At the r2SCAN level, Fe4Pd5Pt in P4/mmm shows a Pt atomic magnetic moment μ(Pt) of 0.13 Bohr magnetons.